{"formula": "rhombohedral Sc2(CN2)3", "sg": "R-3c", "case": "Sc-site Mn", "xc": "r2SCAN with HSE06 band edges", "ZPL position for electron capture by a center of charge 0 [eV]": 2.59, "relaxation energy for electron capture in charge state 0 [eV]": 0.95, "⟨ħω⟩ (e⁻ capture, initial q = 0) [meV]": 81, "HR factor S, lower limit (e⁻ capture, charge state 0)": 11.7, "classical electron capture barrier for charge state 0 [eV]": 0.71, "PL band maximum ħω_max for radiative capture of a CBM electron in charge state 0 [eV]": 1.64}
{"formula": "tetragonal BaCuSF", "sg": "P4/nmm", "case": "Cu-site Pm", "xc": "r2SCAN with HSE06 band edges", "remark": "further charges may be stable", "ZPL energy for hole capture by the +1 charge state [eV]": 1.67, "Franck–Condon shift for hole capture at charge +1 [eV]": 0.40, "⟨ħω⟩ (h⁺ capture, initial q = +1) [meV]": 28, "lower-bound estimate of the Huang–Rhys parameter S for hole trapping in charge state +1": 14.3, "ΔE_b (classical, nonradiative hole capture, q = +1) [eV]": 1.01, "free-to-bound emission peak (radiative hole capture, initial q = +1) [eV]": 1.27}
{"formula": "MoO3-II", "sg": "P21/m", "case": "interstitial Cu", "xc": "DFT-HSE06", "ZPL energy for hole capture by the +1 charge state [eV]": 2.12, "Franck–Condon shift for hole capture at charge +1 [eV]": 1.11, "free-to-bound emission peak (radiative hole capture, initial q = +1) [eV]": 1.01, "emission FWHM at 300 K for hole capture in charge state +1 [eV]": 0.69}
{"formula": "AcCl3", "sg": "P63/m", "case": "Dy on Ac's site", "xc": "r2SCAN+rVV10 with HSE06 band edges", "ZPL position for electron capture by a center of charge +1 [eV]": 5.32, "relaxation energy for electron capture in charge state +1 [eV]": 1.67, "⟨ħω⟩ (e⁻ capture, initial q = +1) [meV]": 27, "HR factor S, lower limit (e⁻ capture, charge state +1)": 62.7, "classical electron capture barrier for charge state +1 [eV]": 1.99, "PL band maximum ħω_max for radiative capture of a CBM electron in charge state +1 [eV]": 3.65}
{"formula": "low carnegieite (NaAlSiO4)", "case": "Na-site vacancy, site at 0.02 0.05 0, multiplicity 4, Wyckoff letter a", "xc": "r2SCAN with HSE06 band edges", "remark": "further charges may be stable", "ZPL position for electron capture by a center of charge 0 [eV]": 4.57, "relaxation energy for electron capture in charge state 0 [eV]": 1.43, "⟨ħω⟩ (e⁻ capture, initial q = 0) [meV]": 85, "HR factor S, lower limit (e⁻ capture, charge state 0)": 16.8, "classical electron capture barrier for charge state 0 [eV]": 1.73, "PL band maximum ħω_max for radiative capture of a CBM electron in charge state 0 [eV]": 3.15}
{"formula": "GaGeTe", "sg": "R-3m", "case": "Br on Te's site", "xc": "r2SCAN+rVV10 with HSE06 band edges", "remark": "further charges may be stable", "ZPL energy for hole capture by the -1 charge state [eV]": 0.62, "Franck–Condon shift for hole capture at charge -1 [eV]": 0.36, "⟨ħω⟩ (h⁺ capture, initial q = -1) [meV]": 14, "lower-bound estimate of the Huang–Rhys parameter S for hole trapping in charge state -1": 25.0, "ΔE_b (classical, nonradiative hole capture, q = -1) [eV]": 0.04}
{"formula": "pyrite-type ZnO2", "case": "O-site F", "xc": "r2SCAN with HSE06 band edges", "remark": "further charges may be stable", "ZPL position for electron capture by a center of charge 0 [eV]": 3.26, "relaxation energy for electron capture in charge state 0 [eV]": 0.98, "⟨ħω⟩ (e⁻ capture, initial q = 0) [meV]": 47, "HR factor S, lower limit (e⁻ capture, charge state 0)": 21.1, "classical electron capture barrier for charge state 0 [eV]": 1.32, "PL band maximum ħω_max for radiative capture of a CBM electron in charge state 0 [eV]": 2.28}
{"formula": "Ag2Al2Te3S", "sg": "C2", "case": "F on S's site", "xc": "r2SCAN+rVV10 with HSE06 band edges", "ZPL energy for hole capture by the 0 charge state [eV]": 1.51, "Franck–Condon shift for hole capture at charge 0 [eV]": 0.95, "free-to-bound emission peak (radiative hole capture, initial q = 0) [eV]": 0.56, "emission FWHM at 300 K for hole capture in charge state 0 [eV]": 0.53}
{"formula": "monoclinic V2O5", "sg": "Cc", "case": "O-site vacancy, site at 0.52 0.16 0.02, multiplicity 4, Wyckoff letter a", "xc": "r2SCAN with HSE06 band edges", "remark": "further charges may be stable", "ZPL energy for hole capture by the +1 charge state [eV]": 2.18, "Franck–Condon shift for hole capture at charge +1 [eV]": 0.80, "⟨ħω⟩ (h⁺ capture, initial q = +1) [meV]": 97, "lower-bound estimate of the Huang–Rhys parameter S for hole trapping in charge state +1": 8.2, "ΔE_b (classical, nonradiative hole capture, q = +1) [eV]": 0.60, "free-to-bound emission peak (radiative hole capture, initial q = +1) [eV]": 1.38}
{"formula": "2H-WS2", "case": "S-site vacancy", "xc": "r2SCAN+rVV10 with HSE06 band edges", "ZPL energy for hole capture by the -1 charge state [eV]": 1.16, "Franck–Condon shift for hole capture at charge -1 [eV]": 0.10, "⟨ħω⟩ (h⁺ capture, initial q = -1) [meV]": 23, "lower-bound estimate of the Huang–Rhys parameter S for hole trapping in charge state -1": 4.2, "ΔE_b (classical, nonradiative hole capture, q = -1) [eV]": 2.91, "free-to-bound emission peak (radiative hole capture, initial q = -1) [eV]": 1.06}
{"formula": "CsNiCl3-type CsCdBr3", "case": "Br-site vacancy", "xc": "r2SCAN+rVV10 with HSE06 band edges", "remark": "further charges may be stable", "ZPL energy for hole capture by the -1 charge state [eV]": 2.84, "Franck–Condon shift for hole capture at charge -1 [eV]": 1.02, "⟨ħω⟩ (h⁺ capture, initial q = -1) [meV]": 14, "lower-bound estimate of the Huang–Rhys parameter S for hole trapping in charge state -1": 74.4, "ΔE_b (classical, nonradiative hole capture, q = -1) [eV]": 0.80, "free-to-bound emission peak (radiative hole capture, initial q = -1) [eV]": 1.81}
{"formula": "Ca2ZrO4", "sg": "Pbam", "case": "F on O's site, site 4h at 0.14 0.81 0.5", "xc": "r2SCAN with HSE06 band edges", "remark": "further charges may be stable", "ZPL energy for hole capture by the 0 charge state [eV]": 4.83, "Franck–Condon shift for hole capture at charge 0 [eV]": 1.03, "⟨ħω⟩ (h⁺ capture, initial q = 0) [meV]": 65, "lower-bound estimate of the Huang–Rhys parameter S for hole trapping in charge state 0": 15.8, "ΔE_b (classical, nonradiative hole capture, q = 0) [eV]": 3.52, "free-to-bound emission peak (radiative hole capture, initial q = 0) [eV]": 3.80}
{"formula": "monoclinic Ba2TiO4", "sg": "P21/c", "case": "Ti-site Nb", "xc": "DD-RSH-CAM", "ZPL energy for hole capture by the 0 charge state [eV]": 5.64, "Franck–Condon shift for hole capture at charge 0 [eV]": 1.73, "⟨ħω⟩ (h⁺ capture, initial q = 0) [meV]": 60, "lower-bound estimate of the Huang–Rhys parameter S for hole trapping in charge state 0": 28.9, "ΔE_b (classical, nonradiative hole capture, q = 0) [eV]": 2.21, "free-to-bound emission peak (radiative hole capture, initial q = 0) [eV]": 3.91}
{"formula": "monoclinic RbLiMoO4", "sg": "Cc", "case": "Li-site Ni", "xc": "r2SCAN with HSE06 band edges", "ZPL energy for hole capture by the 0 charge state [eV]": 3.70, "Franck–Condon shift for hole capture at charge 0 [eV]": 0.69, "⟨ħω⟩ (h⁺ capture, initial q = 0) [meV]": 67, "ΔE_b (classical, nonradiative hole capture, q = 0) [eV]": 3.28, "free-to-bound emission peak (radiative hole capture, initial q = 0) [eV]": 3.01, "emission FWHM at 300 K for hole capture in charge state 0 [eV]": 0.55}
{"formula": "beta-Ga2O3", "sg": "C2/m", "case": "B on Ga's site, site 4i at 0.09 0 0.29", "xc": "DFT-HSE06", "ZPL position for electron capture by a center of charge +1 [eV]": 3.43}
{"formula": "CuAu-ordered Ga2AsP", "case": "P-site vacancy", "xc": "r2SCAN with HSE06 band edges", "remark": "further charges may be stable", "ZPL position for electron capture by a center of charge +1 [eV]": 0.96, "relaxation energy for electron capture in charge state +1 [eV]": 0.44, "⟨ħω⟩ (e⁻ capture, initial q = +1) [meV]": 13, "HR factor S, lower limit (e⁻ capture, charge state +1)": 33.4, "classical electron capture barrier for charge state +1 [eV]": 0.16, "PL band maximum ħω_max for radiative capture of a CBM electron in charge state +1 [eV]": 0.52}
{"formula": "monoclinic Sr6Sc2Al4O15", "sg": "C2", "case": "antisite Al on the Sc sublattice", "xc": "r2SCAN with HSE06 band edges", "remark": "further charges may be stable", "ZPL position for electron capture by a center of charge +1 [eV]": 4.73, "relaxation energy for electron capture in charge state +1 [eV]": 1.36, "⟨ħω⟩ (e⁻ capture, initial q = +1) [meV]": 60, "HR factor S, lower limit (e⁻ capture, charge state +1)": 22.7, "classical electron capture barrier for charge state +1 [eV]": 2.11, "PL band maximum ħω_max for radiative capture of a CBM electron in charge state +1 [eV]": 3.38}
{"formula": "hexagonal La3AgSiS7", "sg": "P63", "case": "La-site Zr", "xc": "r2SCAN with HSE06 band edges", "remark": "further charges may be stable", "ZPL energy for hole capture by the 0 charge state [eV]": 2.11, "Franck–Condon shift for hole capture at charge 0 [eV]": 0.40, "⟨ħω⟩ (h⁺ capture, initial q = 0) [meV]": 26, "lower-bound estimate of the Huang–Rhys parameter S for hole trapping in charge state 0": 15.3, "ΔE_b (classical, nonradiative hole capture, q = 0) [eV]": 1.85, "free-to-bound emission peak (radiative hole capture, initial q = 0) [eV]": 1.71}
{"formula": "tetragonal SiSe2", "sg": "I4/mcm", "case": "Si-site As", "xc": "r2SCAN+rVV10 with HSE06 band edges", "ZPL energy for hole capture by the -1 charge state [eV]": 1.38, "Franck–Condon shift for hole capture at charge -1 [eV]": 0.46, "⟨ħω⟩ (h⁺ capture, initial q = -1) [meV]": 22, "ΔE_b (classical, nonradiative hole capture, q = -1) [eV]": 0.47, "free-to-bound emission peak (radiative hole capture, initial q = -1) [eV]": 0.92, "emission FWHM at 300 K for hole capture in charge state -1 [eV]": 0.37}
{"formula": "Ga3AlO6", "sg": "R-3", "case": "O vacancy, site 18f at 0.01 0.7 0.12", "xc": "r2SCAN with HSE06 band edges", "remark": "further charges may be stable", "ZPL energy for hole capture by the 0 charge state [eV]": 3.26, "Franck–Condon shift for hole capture at charge 0 [eV]": 1.47, "⟨ħω⟩ (h⁺ capture, initial q = 0) [meV]": 47, "lower-bound estimate of the Huang–Rhys parameter S for hole trapping in charge state 0": 31.2, "ΔE_b (classical, nonradiative hole capture, q = 0) [eV]": 0.55, "free-to-bound emission peak (radiative hole capture, initial q = 0) [eV]": 1.79}
{"formula": "monoclinic CaMgGe2O6", "sg": "C2/c", "case": "O-site N, 8f site, fractional coordinates 0.14, 0.03, 0.01", "xc": "r2SCAN with HSE06 band edges", "ZPL position for electron capture by a center of charge 0 [eV]": 3.07, "relaxation energy for electron capture in charge state 0 [eV]": 1.42, "⟨ħω⟩ (e⁻ capture, initial q = 0) [meV]": 56, "HR factor S, lower limit (e⁻ capture, charge state 0)": 25.6, "classical electron capture barrier for charge state 0 [eV]": 0.47, "PL band maximum ħω_max for radiative capture of a CBM electron in charge state 0 [eV]": 1.64}
{"formula": "2H-MoSe2", "sg": "P63/mmc", "case": "Se-site vacancy", "xc": "DFT-HSE06", "ZPL energy for hole capture by the -1 charge state [eV]": 0.83, "Franck–Condon shift for hole capture at charge -1 [eV]": 0.08, "free-to-bound emission peak (radiative hole capture, initial q = -1) [eV]": 0.75, "emission FWHM at 300 K for hole capture in charge state -1 [eV]": 0.15}
{"formula": "β-Si3N4", "case": "interstitial Au atom", "xc": "DD-RSH-CAM", "ZPL energy for hole capture by the 0 charge state [eV]": 4.16, "Franck–Condon shift for hole capture at charge 0 [eV]": 0.93, "⟨ħω⟩ (h⁺ capture, initial q = 0) [meV]": 77, "lower-bound estimate of the Huang–Rhys parameter S for hole trapping in charge state 0": 12.1, "ΔE_b (classical, nonradiative hole capture, q = 0) [eV]": 2.83, "free-to-bound emission peak (radiative hole capture, initial q = 0) [eV]": 3.24}
{"formula": "orthorhombic AgBi2InS5", "sg": "Cmc21", "case": "In-site Ni", "xc": "r2SCAN with HSE06 band edges", "ZPL energy for hole capture by the -2 charge state [eV]": 1.50, "ΔE_b (classical, nonradiative hole capture, q = -2) [eV]": 0.07}
{"formula": "orthorhombic La3AlO6", "sg": "Cmc21", "case": "O-site vacancy, 8b (0.16, 0.01, 0.27)", "xc": "r2SCAN with HSE06 band edges", "ZPL energy for hole capture by the +1 charge state [eV]": 3.43, "Franck–Condon shift for hole capture at charge +1 [eV]": 0.90, "⟨ħω⟩ (h⁺ capture, initial q = +1) [meV]": 45, "lower-bound estimate of the Huang–Rhys parameter S for hole trapping in charge state +1": 20.2, "ΔE_b (classical, nonradiative hole capture, q = +1) [eV]": 1.78, "free-to-bound emission peak (radiative hole capture, initial q = +1) [eV]": 2.53}
{"formula": "Al2Mo3O12", "sg": "Pbcn", "case": "interstitial O", "xc": "r2SCAN with HSE06 band edges", "ZPL energy for hole capture by the -1 charge state [eV]": 3.26, "Franck–Condon shift for hole capture at charge -1 [eV]": 2.91}
{"formula": "monoclinic La2SiO5", "case": "Si-site Al", "xc": "r2SCAN with HSE06 band edges", "remark": "further charges may be stable", "ZPL position for electron capture by a center of charge 0 [eV]": 5.26, "relaxation energy for electron capture in charge state 0 [eV]": 1.33, "⟨ħω⟩ (e⁻ capture, initial q = 0) [meV]": 49, "HR factor S, lower limit (e⁻ capture, charge state 0)": 26.9, "classical electron capture barrier for charge state 0 [eV]": 2.92, "PL band maximum ħω_max for radiative capture of a CBM electron in charge state 0 [eV]": 3.94}
{"formula": "Ca5ZnO6", "sg": "C2/m", "case": "Zn vacancy", "xc": "r2SCAN with HSE06 band edges", "ZPL position for electron capture by a center of charge -1 [eV]": 3.92, "relaxation energy for electron capture in charge state -1 [eV]": 0.92, "⟨ħω⟩ (e⁻ capture, initial q = -1) [meV]": 52, "HR factor S, lower limit (e⁻ capture, charge state -1)": 17.6, "classical electron capture barrier for charge state -1 [eV]": 2.46, "PL band maximum ħω_max for radiative capture of a CBM electron in charge state -1 [eV]": 3.00}
{"formula": "orthorhombic HfO2", "sg": "Pca21", "case": "interstitial Li atom", "xc": "r2SCAN with HSE06 band edges", "remark": "further charges may be stable", "ZPL energy for hole capture by the 0 charge state [eV]": 5.19, "Franck–Condon shift for hole capture at charge 0 [eV]": 1.15, "⟨ħω⟩ (h⁺ capture, initial q = 0) [meV]": 56, "lower-bound estimate of the Huang–Rhys parameter S for hole trapping in charge state 0": 20.3, "ΔE_b (classical, nonradiative hole capture, q = 0) [eV]": 3.58, "free-to-bound emission peak (radiative hole capture, initial q = 0) [eV]": 4.05}
{"formula": "tetragonal CsRb2CdH5", "sg": "I4/mcm", "case": "H-site vacancy, Wyckoff position 4c at (0, 0, 0)", "xc": "r2SCAN with HSE06 band edges", "remark": "further charges may be stable", "ZPL energy for hole capture by the 0 charge state [eV]": 2.56, "Franck–Condon shift for hole capture at charge 0 [eV]": 0.55, "⟨ħω⟩ (h⁺ capture, initial q = 0) [meV]": 71, "ΔE_b (classical, nonradiative hole capture, q = 0) [eV]": 1.83, "free-to-bound emission peak (radiative hole capture, initial q = 0) [eV]": 2.01, "emission FWHM at 300 K for hole capture in charge state 0 [eV]": 0.50}
{"formula": "β-YF3", "case": "F self-interstitial", "xc": "DFT-HSE06", "ZPL position for electron capture by a center of charge 0 [eV]": 7.51, "relaxation energy for electron capture in charge state 0 [eV]": 2.77, "PL band maximum ħω_max for radiative capture of a CBM electron in charge state 0 [eV]": 4.73, "photoluminescence linewidth at 300 K for recombination of a conduction-band electron with the defect in charge state 0 [eV]": 1.08}
{"formula": "tetragonal AgInSe2", "case": "antisite Se on the In sublattice", "xc": "r2SCAN+rVV10 with HSE06 band edges", "ZPL position for electron capture by a center of charge +1 [eV]": 0.55, "relaxation energy for electron capture in charge state +1 [eV]": 0.74, "⟨ħω⟩ (e⁻ capture, initial q = +1) [meV]": 16, "HR factor S, lower limit (e⁻ capture, charge state +1)": 47.1, "classical electron capture barrier for charge state +1 [eV]": 0.01}